With r²SCAN, we obtain for V6Ti7 (R-3m) an energy above the convex hull of 152 meV/atom, a cohesive energy of 4.54 eV atom⁻¹, a density of states at the Fermi level of 1.49 per eV per atom, a γ_bare of 45.6 mJ/(mol K²) and a crystallographic density D_x of 5.27 g/cm^3.

With r²SCAN, we obtain for Zn2Rh3Ru (P4/mmm) an energy above the convex hull of 64 meV/atom, a cohesive energy of 4.49 eV atom⁻¹, a density of states at the Fermi level of 0.59 per eV per atom, a γ_bare of 8.40 mJ/(mol K²) and a crystallographic density D_x of 11.14 g/cm^3.

With r²SCAN, we obtain for Ni2Fe (C2/m) an energy above the convex hull of 62 meV/atom, a cohesive energy of 4.72 eV atom⁻¹, a density of states at the Fermi level of 0.73 per eV per atom, a γ_bare of 5.13 mJ/(mol K²) and a crystallographic density D_x of 8.72 g/cm^3. In experiments on Ni2Fe (awaruite, Pm-3m), the density is 8.1 g/cm³ (natural mineral, specific gravity, minor Co, S and SiO2).

Calculations on Sc5TeSe5 (C2/m) with r²SCAN yield an energy above the convex hull of 70 meV/atom, a cohesive energy of 4.97 eV atom⁻¹, a density of states at the Fermi level of 0.46 per eV per atom, a γ_bare of 12.0 mJ/(mol K²), a crystallographic density D_x of 4.92 g/cm^3 and an E_form (SOC) of -1.783 eV atom⁻¹.

Calculations on AlAgCa2 (P4/mmm) with r²SCAN yield an energy above the convex hull of 76 meV/atom, a cohesive energy of 2.88 eV atom⁻¹, a density of states at the Fermi level of 0.61 per eV per atom, a γ_bare of 5.80 mJ/(mol K²) and a crystallographic density D_x of 3.51 g/cm^3.

With r²SCAN, we obtain for Al3Ag7 (Pm) an energy above the convex hull of 39 meV/atom, a cohesive energy of 3.11 eV atom⁻¹, a density of states at the Fermi level of 0.25 per eV per atom, a γ_bare of 5.9 mJ/(mol K²) and a crystallographic density D_x of 8.35 g/cm^3.

Calculations on Sn4Au3Ba2Ge (P-4m2) with r²SCAN yield an energy above the convex hull of 13 meV/atom, a cohesive energy of 3.71 eV atom⁻¹, a density of states at the Fermi level of 0.44 per eV per atom, a γ_bare of 10.5 mJ/(mol K²), a crystallographic density D_x of 8.85 g/cm^3 and an E_form (SOC) of -0.588 eV atom⁻¹.

With r²SCAN, we obtain for sillenite GaBi12O20 an energy above the convex hull of 23 meV/atom, a cohesive energy of 3.95 eV atom⁻¹, a density of states at the Fermi level of 0.38 per eV per atom, a γ_bare of 29.4 mJ/(mol K²), a crystallographic density D_x of 9.27 g/cm^3 and an E_form (SOC) of -1.153 eV atom⁻¹.

Calculations on MnP2 (Pnnm) with r²SCAN yield an energy above the convex hull of 46 meV/atom, a cohesive energy of 3.73 eV atom⁻¹, a density of states at the Fermi level of 0.31 per eV per atom, a γ_bare of 2.22 mJ/(mol K²) and a crystallographic density D_x of 4.77 g/cm^3.

With r²SCAN, we obtain for YCaB12 (Fm-3m) an energy above the convex hull of 1 meV/atom, a cohesive energy of 6.23 eV atom⁻¹, a density of states at the Fermi level of 0.07 per eV per atom, a γ_bare of 2.2 mJ/(mol K²) and a crystallographic density D_x of 3.10 g/cm^3.

Calculations on NaKPo5 (Cm) with r2SCAN+rVV10 yield an energy above the convex hull of 64 meV/atom, a cohesive energy of 2.48 eV atom⁻¹, a density of states at the Fermi level of 0.11 per eV per atom, a γ_bare of 1.82 mJ/(mol K²), a crystallographic density D_x of 6.87 g/cm^3 and an E_form (SOC) of -0.379 eV atom⁻¹.

Calculations on Ba14LiNa14N6 (Fm-3m) with r²SCAN yield an energy above the convex hull of 0.0 meV/atom, a cohesive energy of 2.45 eV atom⁻¹, a density of states at the Fermi level of 0.53 per eV per atom, a γ_bare of 43.4 mJ/(mol K²) and a crystallographic density D_x of 2.70 g/cm^3.

Calculations on Ba6PS2At3 (C2/m) with r2SCAN+rVV10 yield an energy above the convex hull of 0.0 meV/atom, a density of states at the Fermi level of 0.45 per eV per atom, a γ_bare of 12.8 mJ/(mol K²), a crystallographic density D_x of 5.53 g/cm^3 and an E_form (SOC) of -1.781 eV atom⁻¹.

Calculations on Ga3CuPt4Ba2 (P-4m2) with r²SCAN yield an energy above the convex hull of 57 meV/atom, a cohesive energy of 4.69 eV atom⁻¹, a density of states at the Fermi level of 0.44 per eV per atom, a γ_bare of 10.4 mJ/(mol K²), a crystallographic density D_x of 10.7 g/cm^3 and an E_form (SOC) of -0.733 eV atom⁻¹.

Calculations on Ni3LaAs2 (C2/m) with r²SCAN yield an energy above the convex hull of 65 meV/atom, a cohesive energy of 4.65 eV atom⁻¹, a density of states at the Fermi level of 0.80 per eV per atom, a γ_bare of 11.28 mJ/(mol K²) and a crystallographic density D_x of 7.95 g/cm^3.

Calculations on Rh5CuAl4 (P4/mmm) with r²SCAN yield an energy above the convex hull of 26 meV/atom, a cohesive energy of 5.49 eV atom⁻¹, a density of states at the Fermi level of 0.29 per eV per atom, a γ_bare of 6.8 mJ/(mol K²) and a crystallographic density D_x of 8.70 g/cm^3.

With r²SCAN, we obtain for Pd3Cu3S8 (R-3m) an energy above the convex hull of 54 meV/atom, a cohesive energy of 3.69 eV atom⁻¹, a density of states at the Fermi level of 0.42 per eV per atom, a γ_bare of 13.7 mJ/(mol K²) and a crystallographic density D_x of 5.26 g/cm^3.

Calculations on Ga5Zn36Ni8 (P-43m) with r²SCAN yield an energy above the convex hull of 17 meV/atom, a cohesive energy of 2.29 eV atom⁻¹, a density of states at the Fermi level of 0.11 per eV per atom, a γ_bare of 12.7 mJ/(mol K²) and a crystallographic density D_x of 7.93 g/cm^3. Experiment gives Ga5Zn36Ni8 (P-43m) a density of 7.6 g/cm³ (cubic, X-ray diffraction).

With r²SCAN, we obtain for Ga2FeZr3Hf3 (P-62m) an energy above the convex hull of 79 meV/atom, a cohesive energy of 5.47 eV atom⁻¹, a density of states at the Fermi level of 0.93 per eV per atom, a γ_bare of 19.62 mJ/(mol K²), a crystallographic density D_x of 9.51 g/cm^3 and an E_form (SOC) of -0.310 eV atom⁻¹.

With r²SCAN, we obtain for Rh3Co2La8 (C2/m) an energy above the convex hull of 87 meV/atom, a cohesive energy of 4.77 eV atom⁻¹, a density of states at the Fermi level of 0.53 per eV per atom, a γ_bare of 16.2 mJ/(mol K²) and a crystallographic density D_x of 6.72 g/cm^3.

Calculations on SrNi4B (P6/mmm) with r²SCAN yield an energy above the convex hull of 33 meV/atom, a cohesive energy of 4.60 eV atom⁻¹, a density of states at the Fermi level of 0.50 per eV per atom, a γ_bare of 7.02 mJ/(mol K²) and a crystallographic density D_x of 7.15 g/cm^3.

Calculations on Ni2Co (Pnma) with r²SCAN yield an energy above the convex hull of 10 meV/atom, a cohesive energy of 4.68 eV atom⁻¹, a density of states at the Fermi level of 0.65 per eV per atom, a γ_bare of 4.62 mJ/(mol K²) and a crystallographic density D_x of 9.22 g/cm^3.

Calculations on antiperovskite PdMn3N with r²SCAN yield an energy above the convex hull of 0.0 meV/atom, a cohesive energy of 4.26 eV atom⁻¹, a density of states at the Fermi level of 0.39 per eV per atom, a γ_bare of 4.65 mJ/(mol K²) and a crystallographic density D_x of 7.52 g/cm^3.

Calculations on Zn2Au2Sr3P4 (P-3m1) with r²SCAN yield an energy above the convex hull of 21 meV/atom, a cohesive energy of 3.54 eV atom⁻¹, a density of states at the Fermi level of 0.05 per eV per atom, a γ_bare of 1.3 mJ/(mol K²), a crystallographic density D_x of 6.21 g/cm^3 and an E_form (SOC) of -0.941 eV atom⁻¹.

With r²SCAN, we obtain for Co2TiSc (Fm-3m) an energy above the convex hull of 33 meV/atom, a cohesive energy of 4.88 eV atom⁻¹, a density of states at the Fermi level of 0.36 per eV per atom, a γ_bare of 3.40 mJ/(mol K²) and a crystallographic density D_x of 6.10 g/cm^3.

With r²SCAN, we obtain for AlPdY2 (P4/mmm) an energy above the convex hull of 45 meV/atom, a cohesive energy of 4.64 eV atom⁻¹, a density of states at the Fermi level of 0.49 per eV per atom, a γ_bare of 4.60 mJ/(mol K²) and a crystallographic density D_x of 5.74 g/cm^3.

With r²SCAN, we obtain for YScZn (P4/nmm) an energy above the convex hull of 40 meV/atom, a cohesive energy of 3.45 eV atom⁻¹, a density of states at the Fermi level of 0.50 per eV per atom, a γ_bare of 3.54 mJ/(mol K²) and a crystallographic density D_x of 4.61 g/cm^3.

With r²SCAN, we obtain for TiRh4Ga3 (P4/mmm) an energy above the convex hull of 8 meV/atom, a cohesive energy of 5.20 eV atom⁻¹, a density of states at the Fermi level of 0.41 per eV per atom, a γ_bare of 7.68 mJ/(mol K²) and a crystallographic density D_x of 10.07 g/cm^3.

With r²SCAN, we obtain for Pd6MgSb (P4/mmm) an energy above the convex hull of 2 meV/atom, a cohesive energy of 4.06 eV atom⁻¹, a density of states at the Fermi level of 0.54 per eV per atom, a γ_bare of 10.08 mJ/(mol K²), a crystallographic density D_x of 10.39 g/cm^3 and an E_form (SOC) of -0.446 eV atom⁻¹.

With r²SCAN, we obtain for Ru3Ir (Pmm2) an energy above the convex hull of 12 meV/atom, a cohesive energy of 6.55 eV atom⁻¹, a density of states at the Fermi level of 0.78 per eV per atom, a γ_bare of 7.32 mJ/(mol K²), a crystallographic density D_x of 15.06 g/cm^3 and an E_form (SOC) of -0.049 eV atom⁻¹.

Calculations on Ti6Ir5Cu (Immm) with r²SCAN yield an energy above the convex hull of 28 meV/atom, a cohesive energy of 6.44 eV atom⁻¹, a density of states at the Fermi level of 0.89 per eV per atom, a γ_bare of 25.2 mJ/(mol K²), a crystallographic density D_x of 12.31 g/cm^3 and an E_form (SOC) of -0.802 eV atom⁻¹.

With r2SCAN+rVV10, we obtain for Bi2Sr4N (I4/mmm) an energy above the convex hull of 55 meV/atom, a cohesive energy of 3.56 eV atom⁻¹, a density of states at the Fermi level of 0.49 per eV per atom, a γ_bare of 7.98 mJ/(mol K²), a crystallographic density D_x of 5.82 g/cm^3 and an E_form (SOC) of -1.048 eV atom⁻¹.